First-principles data

Q: What does r2SCAN+DMFT at 600 K with a fixed double counting give for HfMnB4 [Cmmm]?
A: The relative DMFT spectral weight of the magnetic ions at the poorer gap edge (taken as 0 for no gap or a gap set by a wide band) is 0.00 %.

Q: What does r2SCAN give for β-FeB [Pnma] (at 300 K) (remark: metallic, and in good metals electrons carry most of the heat; the lattice part leaves out scattering by electrons, so may be too high)?
A: The κL ∥ a (within one 100 nm grain) is 19 W/(m·K), the phonon thermal conductivity in the b direction inside one 100 nm grain is 27 W/(m·K) and the lattice thermal conductivity κL of an individual 100 nm crystallite along the c axis is 21 W/(m·K).

Q: What does r2SCAN with HSE06 band edges give for a N_i center in orthorhombic ZnGeN2 [Pna2_1] (in equilibrium with the phases into which the crystal would decompose)?
A: The formation energy with the Fermi level at midgap is 5.15 eV.

Task: estimate the r2SCAN result for NaBeMnSe3 [Cmcm].
Answer: Mn 3d projected DOS at the Fermi level (states/eV per Mn atom) 0.40 and Se 4p projected DOS at the Fermi level (states/eV per Se atom) 0.30

Task: estimate the r2SCAN+U result for MnPt3O6 [Cmmm].
Answer: ΔE_hull 0.0 meV atom⁻¹, crystallographic density Dx 10.69 g cm⁻³ and ΔEf with SOC -1.050 eV/atom

Q: What does r2SCAN+rVV10 give for the HfS2(0001) (P-3m1)/K2Pt(111) (Fm-3m) interface?
A: The interface separation energy is 0.42 J/m^2, the shortest interatomic distance across the interface is 3.03 Å and the interface dipole barrier is 2.67 eV.

Q: What does r2SCAN give for KBaAu3H6 [R3]?
A: The ΔE_hull is 74 meV atom⁻¹, the E_coh per atom is 2.73 eV/atom, the crystallographic density Dx is 5.20 g cm⁻³ and the ΔEf with SOC is -0.264 eV/atom.

Task: estimate the r2SCAN result for V [P6_3/mmc].
Answer: C_abs/V of a small sphere in water (400–700 nm) 9.2 μm²/μm³ and C_abs/V of a small sphere in water (700–1350 nm) 2.4 μm²/μm³